According to r2SCAN+DMFT at 600 K with a fixed double counting, paramagnetic, FeNi2 [Immm, #71] (double counting: fixed, kelvin: 600) has a calculated paramagnetic-phase band gap from dynamical mean-field theory of 0.0 eV. At the r2SCAN+rVV10 with HSE06 band edges level, monoclinic ScAl3N4(010) [wurtzite (11-20)]/tetragonal CuInSe2(103) shows a valence band offset of ScAl3N4 with respect to CuInSe2 of -1.41 eV and a conduction band offset of ScAl3N4 with respect to CuInSe2 of 2.89 eV. At the r2SCAN+U+rVV10 level, RbWBr6 [C2/c] shows a magnetic polarization J of 0.047 T. According to r2SCAN, Y2VPt3Ge4 [P-4m2, #115] has a magnitude of ms(V) with SOC of 2.02 μB. At the r2SCAN+rVV10 level, SrAl4Se7 [Pmn21, #31] shows a 3p orbital population per Al atom (occupied states) of 1.7, a 4p orbital population per Se atom (occupied states) of 4.7 and an occupied Se 4p band center relative to the valence band maximum of -1.96 eV. At the r2SCAN level, trirutile MgTa2O6 shows an electron effective mass in the ab plane of 3.4 m₀ and an electron effective mass along the c axis of 0.95 m₀. At the DD-RSH-CAM level, interstitial tin (Sn_{i}) in Ti3Sn7O20 [Cmmm, #65] shows a (+4/+3) CTL above the VBM of 3.30 eV, a (+4/+3) CTL below the CBM of 1.80 eV, a (+3/+2) CTL above the VBM of 3.91 eV and a (+3/+2) CTL below the CBM of 1.18 eV. At the r2SCAN level, Rh5PtAl6 [Cmmm, #65] shows a DOS(EF) (with SOC) of 0.29 per eV per atom and a cohesive energy with SOC of 5.53 eV per atom. According to AM05, W2CoIr3 [R-3m, #166] (remark: not the ground state) has an atomic volume of 14.1 Å³/atom. According to r2SCAN, NiPt2Au [P4/mmm] has a calculated band gap with SOC of 0.00 eV. According to r2SCAN+rVV10, rhombohedral Sb2Te3(0001) with an orthorhombic Ag5SbS4(110) overlayer has a work of separation of 0.263 J/m^2, a shortest interfacial contact distance of 3.00 Å and an interface dipole of 0.179 eV. At the PBEsol level, CoPd4Ni2Cu [P4mm, #99] shows an atomic volume of 12.7 Å³/atom. According to HSE06, Ag5Tl3 [C2/m, #12] (remark: doubtful: the cells may differ in a second way, such as a distortion that only some of them made, so their differences needn't come from the stated change) has a formation enthalpy of 0.09 eV per atom. At the r2SCAN level, Ca12Zn6Sn [Im-3] shows a partial DOS of Ca 3d states at EF per eV and Ca atom of 0.51, a partial DOS of Zn 3d states at EF per eV and Zn atom of 0.005, a partial DOS of Sn 5s states at EF per eV and Sn atom of 0.004 and a partial DOS of Sn 5p states at EF per eV and Sn atom of 0.14. According to r2SCAN, CaCuF4 [I4/mcm, #140] (at 600 K) has a lattice thermal conductivity (kL) of 2.6 W/(m K), an isotopically pure lattice thermal conductivity of 2.6 W/(m K), a lattice thermal conductivity of a polycrystal with 100 nm grains of 2.2 W/(m K), a lattice thermal diffusivity αL of 0.82 mm²/s, a ρc_v of 3.19 MJ/(m³ K) and a heat-capacity-weighted mean anharmonic linewidth relative to frequency (%) of 6.6. At the HSE06 level, GeSi5 [C222, #21] (-1.5% biaxial strain in the (001) plane) shows a conduction-band effective mass of 0.34 m₀. According to r2SCAN+rVV10, CsBaNbO4 [P21/m] has an atomic volume of 23.0 Å³/atom. At the r2SCAN level, Mg4Pd5Sb4 [R3m] shows an avg. Bader charge (Mg) of 1.62 e, an avg. Bader charge (Pd) of -1.08 e and an avg. Bader charge (Sb) of -0.27 e. According to r2SCAN, Li2SrGeO2S2 [C2, #5] has a hole effective mass along a direction 13° from [101] of 4.0 m₀, a hole effective mass along a direction 8° from [10−1] of 5.8 m₀ and a mh* along b of 7.5 m₀. At the r2SCAN level, Sc5Ru4Al [P4/mmm, #123] shows an atomic volume of 17.0 Å³/atom. At the HSE06 level, B2 TiNi [Pm-3m] shows a c33 of 222 GPa, a c44 of 114 GPa and a c66 of 114 GPa. As measured, it has a C44 of 40 GPa (B2). According to r2SCAN, CsAgO2 [C2/c, #15] has a calculated minimum direct band gap of 1.765 eV. At the r2SCAN+U level, rhodonite (MnSiO3) shows an average frequency weighted by the Mn partial VDOS of 182 cm⁻¹, an average frequency weighted by the Si partial VDOS of 590 cm⁻¹ and an average frequency weighted by the O partial VDOS of 495 cm⁻¹. According to r2SCAN+rVV10, chalcopyrite AgGaTe2(110) with a zircon-type ZrSiO4(110) overlayer has a work of separation of 0.40 J/m^2, a shortest interfacial contact distance of 1.97 Å and an interface dipole of -0.02 eV.